Calculated properties

| crystal | space group | functional | calculated change in the smallest direct energy gap per unit volumetric strain [eV] | normalized volume derivative of the magnetic moment, (V/M)(dM/dV) | K [GPa] |
|---|---|---|---|---|---|
| BaV4O8 | C2/m | r2SCAN+U | 1.72 | 0.04 | 76.2 |